Computed values

1. strontium cyanamide (SrCN2) (R-3m), in the CaCN2 lattice: TASK harmonic mean of the directional hole effective masses 0.864 m0
2. Sc5GaN6 (P-6m2): AM05 harmonic mean of the directional hole effective masses 0.305 m0